DFT results

* Sn5SSe4 (R-3m): GGA-PBE unit cell volume (hexagonal axes) 827.7 Å³, number of atoms in the cell 30, volume per atom 27.59 Å³
* RbSc7Ta2B16O2 (P-6m2): r2SCAN+rVV10 volume of the conventional unit cell (Z = 1) 289.0 Å³
* W2Nb2S4TeSe3 (Pm): r2SCAN+rVV10 volume of the unit cell (12 atoms) 249.1 Å³
* monoclinic Be1 Ge2 Pt4 Si1 (P21): GGA-PBEsol unit-cell volume 235.5 Å³, number of atoms in the cell 16
* orthorhombic Ba1 F6 Fe1 Sr1 (Aea2): PBE+U conventional cell volume 617.8 Å³, number of atoms in the cell 36
* monoclinic Cu1 Nb2 O9 Sr3 (C2/m): r2SCAN+U unit-cell volume (30 atoms) 388.2 Å³, volume per atom 12.94 Å³
* tetragonal Ag32 Au1 F39 Li8 (P4): r2SCAN meta-GGA unit-cell volume 1049 Å³, number of formula units Z 1
* Y4C7 (P21/c): HSE06 hybrid DFT cell volume (44 atoms) 632.3 Å³
* K3Si5B11 (Cm): r2SCAN+rVV10 volume of the unit cell (Z = 2) 518.7 Å³, volume per atom 13.65 Å³
* tetragonal Al3 Sc1 (I4/mmm): r2SCAN meta-GGA conventional cell volume 277.1 Å³, number of atoms in the cell 16
* tetragonal Hf3 Mg4 Ni8 Zr1 (I4/mmm): r2SCAN meta-GGA volume of the conventional unit cell 473.1 Å³, number of atoms in the cell 32
* cubic Eu3 In1 O1 (Pm-3m): GGA-PBE unit cell volume (5 atoms) 127.5 Å³, volume per atom 25.50 Å³
* tetragonal Hf1 Li2 O4 Zn1 (I-4): HSE06 hybrid DFT cell volume V 192.0 Å³, number of atoms in the cell 16
* hexagonal N6 Ti1 Zr5 (P-6): r2SCAN meta-GGA unit cell volume 152.3 Å³, number of atoms in the cell 12
* tetragonal Cu1 Ga2 La1 Pt1 (P4/nmm): r2SCAN meta-GGA cell volume (10 atoms) 190.5 Å³
* cubic F4 Li3 Na1 (Pm-3m): GGA-PBEsol volume of the conventional unit cell 76.18 Å³, number of formula units Z 1